Calculations on ZnMn2Te4 in Fd-3m, cubic with r2SCAN yield a unit cell volume (Z = 8) of 1534 Å³.
Calculations on Ba2IrZnN in P4/mmm, tetragonal with LDA yield a unit cell volume of 117.2 Å³, a number of formula units Z of 1 and a volume per atom of 23.45 Å³.
With PBEsol, we obtain for TlF in Fm-3m, cubic a unit cell volume of 168.0 Å³, a number of atoms in the cell of 8 and a volume per atom of 21.00 Å³.
Calculations on rhombohedral BaTiO3 in R3m, rhombohedral with WC yield a unit cell volume (hexagonal axes, Z = 3) of 191.9 Å³.
Calculations on chalcopyrite AgInS2 in I-42d with HSE06 yield a unit cell volume (16 atoms) of 396.9 Å³.
Calculations on Sn2Ge2SSe2Te in Pm, monoclinic with rev-vdW-DF2 yield a unit cell volume (16 atoms) of 420.8 Å³ and a volume per atom of 26.30 Å³.
With PET-OMat-S (machine-learned potential), we obtain for Au2Ni3B2 in C2/m, monoclinic a unit cell volume of 156.9 Å³ and a number of formula units Z of 2.
With SG4, we obtain for BaAg2SiS3Se in P1, triclinic a unit cell volume of 182.3 Å³, a number of atoms in the cell of 8 and a volume per atom of 22.79 Å³.
Calculations on Ca7SbSi8Te8O48 in P1 with r2SCANh yield a unit cell volume of 850.3 Å³, a number of atoms in the cell of 72 and a volume per atom of 11.81 Å³.
With LDA, we obtain for CaZnBiH in P3m1, trigonal a unit cell volume of 77.27 Å³ and a number of formula units Z of 1.
With PBEsol, we obtain for Ni3Fe in I4/mmm, tetragonal a unit cell volume (8 atoms) of 84.71 Å³ and a volume per atom of 10.59 Å³.
With r2SCAN, we obtain for HfNbMn3Ga in P6_3mc, hexagonal a unit cell volume of 185.5 Å³ and a number of atoms in the cell of 12.
With MACE-MPA-0 (machine-learned potential), we obtain for Rh3Co4 in Imm2, orthorhombic a unit cell volume of 177.0 Å³ and a number of atoms in the cell of 14.
Calculations on RbCuCdF6 in Imma with r2SCAN yield a unit cell volume (Z = 4) of 544.3 Å³.
Calculations on wurtzite AlSb in P6_3mc, hexagonal with PET-MAD-S 1.6 (machine-learned potential) yield a unit cell volume of 118.2 Å³, a number of formula units Z of 2 and a volume per atom of 29.55 Å³.
Calculations on hexagonal WC in P-6m2, hexagonal with r2SCAN yield a unit cell volume of 20.93 Å³, a number of atoms in the cell of 2 and a volume per atom of 10.46 Å³.
Calculations on In4Al3P5Bi2 in R3m, rhombohedral with PET-MAD-S 1.6 (machine-learned potential) yield a unit cell volume (hexagonal axes) of 903.3 Å³ and a number of formula units Z of 3.
Calculations on Ba4PbO5 in I4/mmm with SevenNet-0+D3(BJ) (machine-learned potential) yield a unit cell volume (Z = 2) of 415.7 Å³.
With PBE, we obtain for rock-salt ScSb in Fm-3m a unit cell volume (8 atoms) of 203.1 Å³.
Calculations on Ru2CuAl6 in C2/m with PBEsol yield a unit cell volume of 249.3 Å³, a number of formula units Z of 2 and a volume per atom of 13.85 Å³.
With r2SCAN, we obtain for KNbBr6 in F-43m a unit cell volume (32 atoms) of 1167 Å³.
Calculations on RuIr3Pt2Ni2Si8 in Cm with PBEsol yield a unit cell volume of 418.3 Å³ and a number of formula units Z of 2.
With r2SCAN+rVV10, we obtain for Cd4Te3Se in I-42m, tetragonal a unit cell volume of 526.9 Å³, a number of formula units Z of 2 and a volume per atom of 32.93 Å³.
With r2SCAN+U, we obtain for AgVSiO5 in Imm2, orthorhombic a unit cell volume (Z = 4) of 426.2 Å³.
With MACE-MPA-0 (machine-learned potential), we obtain for Hg2Mg3S4Se in I-4m2, tetragonal a unit cell volume of 512.1 Å³, a number of formula units Z of 2 and a volume per atom of 25.61 Å³.
Calculations on InZrN2 in P4/mmm with MACE-MPA-0 (machine-learned potential) yield a unit cell volume of 51.11 Å³, a number of atoms in the cell of 4 and a volume per atom of 12.78 Å³.
Calculations on ScZrTiTaO8 in I-4, tetragonal with SevenNet-l3i5+D3(BJ) (machine-learned potential) yield a unit cell volume of 255.5 Å³ and a number of atoms in the cell of 24.
With r2SCAN, we obtain for Ta2Nb5W5 in C2/m, monoclinic a unit cell volume of 408.2 Å³ and a number of atoms in the cell of 24.
Calculations on HfCo5 in Cmmm, orthorhombic with r2SCAN yield a unit cell volume of 146.5 Å³ and a number of atoms in the cell of 12.
Calculations on Au5Ge in C2/m, monoclinic with HSE06 (remark: doubtful: it relaxed to a cell whose proportions differ from the given one's by over 8%) yield a unit cell volume (12 atoms) of 211.7 Å³ and a volume per atom of 17.64 Å³.
With vdW-DF2, we obtain for Sn2Se3 in R-3c a unit cell volume (hexagonal axes, 30 atoms) of 963.9 Å³ and a volume per atom of 32.13 Å³.
Calculations on LaAuO2 in P63/mmc with PBEsol yield a unit cell volume of 151.2 Å³ and a number of formula units Z of 2.